DFT results

crystal, symmetry, system, functional, remark, result, measured
cubic VFeIrZn, "F-43m, #216", -, r²SCAN, -, optical absorption per unit volume of a small spherical particle in water between 400 and 700 nm 11 μm²/μm³; optical absorption per unit volume of a small spherical particle in water between 700 and 1350 nm 3.9 μm²/μm³, -
rhombohedral In3GaO6, "R-3, #148", antisite Ga on the In sublattice, r2SCAN with HSE06 band edges, -, (0/1+) thermodynamic transition level above the valence band edge 0.72 eV; (0/1+) thermodynamic transition level below the conduction band edge 2.28 eV, -
LiPbInO4, Imma, -, r²SCAN, -, electron effective mass along [010] 0.34 m_0; effective mass of electrons along the crystallographic c axis 0.35 m_0; electron effective mass along the a axis 0.37 m_0, -
alpha-quartz SiO2, P3221, B on Si's site next to interstitial Cu, PBE0, the host may rearrange around B_Si–Cu_i(-2); the host may rearrange around Cu_i(-1), binding energy E_b for B_Si¹⁻ + Cu_i¹⁻ -> (B_Si–Cu_i)²⁻ (positive means attraction) 0.03 eV, -
hexagonal K3As, "P63/mmc, #194", -, r2SCAN+SOC, "The undoped crystal's own electrons and holes change the coefficient by 10 μV/K or more up to 10¹⁹ per cm³ at 600 K and up to 10²⁰ at 900 K, and the second set's often at heavier doping and lower temperature too. Those values, of which some even have their sign reversed, hang on the gap, and on giving electrons and holes the same relaxation time. r2SCAN usually makes a gap too narrow. HSE06 gives these bands a gap of 0.71 eV; The holes are so heavy that they may hop rather than move in bands, which the calculation assumes", "Seebeck tensor component S_aa at 600 K without doping -351 uV/K; Seebeck tensor component S_aa at 900 K without doping -235 uV/K; S_c (undoped, 600 K) -349 uV/K; S_c (undoped, 900 K) -234 uV/K", -
orthorhombic La3BiO7, "Cmcm, #63", -, r²SCAN, -, strongest IR peak position 217 cm⁻¹; absolute infrared intensity of the most intense band 1510 km/mol; ΣI_IR 9638 km/mol; wavenumber of the highest-lying longitudinal polar phonon 614 cm⁻¹, -
Si26.5P5.8O67.6 glass, -, -, r2SCAN+rVV10, a learned potential made the glass, density ρ 2.31 g/cm3, -
hexagonal Ca5Sb3, "P63/mcm, #193", -, r2SCAN+rVV10, -, elastic shear modulus 29 GPa; E-modulus 70 GPa, -
monoclinic Hf6CN5, "C2/m, #12", -, r²SCAN, -, elastic shear modulus 177 GPa; E-modulus 436 GPa; Poisson's ratio 0.23; density ρ 13.6 g/cm3; bulk modulus of elasticity 273 GPa; universal anisotropy factor A_U 0.23, -
Ba2Hf3O8, C2/m, "(31-1) surface, ending in O over O and Hf, from the bulk band edges", HSE, -, VBM depth below vacuum 6.88 eV, -
monoclinic CaTiGe2O7, "C2, #5", -, r²SCAN, -, ΔE_hull 29 meV/atom; cohesive energy (E_coh) 5.68 eV/atom; density ρ 4.21 g/cm3, -
tetragonal Sc2CoGaSe, "P4/nmm, #129", -, r2SCAN+SOC, -, orbital moment μ_L of Co for spins parallel to the c axis 0.047 μB; orbital moment per Co atom (M ∥ a) 0.051 μB, -
SrIn3, P63/mmc, -, r²SCAN, -, d_NN(In–In) 3.15 Å; shortest Sr–In bond length 3.44 Å, -
Sc4In2O9, P-3c1, -, r²SCAN, -, surface V_O formation energy 3.80 eV, -
ScTe4, P4/mcc, -, PBEsol+SOC, -, temperature coefficient of resistivity at 300 K 0.35 % per K; electrical resistivity at 77 K 10 micro-ohm cm; 8 nm wire resistivity at 300 K along the best of three axes 57 micro-ohm cm; current-weighted MFP at 300 K 5.7 nm; τ_Drude (300 K) 9.7 fs; κ_el at 300 K from the Wiedemann–Franz relation 14 W/(m K), -
rhombohedral AsI3, "R-3, #148", -, r2SCAN+rVV10, -, E_f -0.20 eV/atom, formation enthalpy -0.149 eV/atom (298 K)